Calculations on GeV$_{2}$O$_{4}$F$_{2}$ [Pnma] with r²SCAN+U yield an rms displacement u$_{rms}$ of Ge along [100] at T = 298 K of 0.060 Å, a Ge rms displacement from equilibrium along b, ⟨u_b²⟩^(1/2), at 298 K of 0.060 Å, a 298 K rms displacement ⟨u_c²⟩^(1/2) of germanium atoms of 0.059 Å, an rms displacement u$_{rms}$ of V along [100] at T = 298 K of 0.063 Å, a V rms displacement from equilibrium along b, ⟨u_b²⟩^(1/2), at 298 K of 0.062 Å and a 298 K rms displacement ⟨u_c²⟩^(1/2) of vanadium atoms of 0.066 Å. With r²SCAN+rVV10, we obtain for ordered Ba$_{0.5}$Sr$_{0.5}$PdAs [P$\bar{3}$m1] a bulk resistivity times mean free path along the axis where the product is largest of 84.8 ×10⁻¹⁶ Ω m².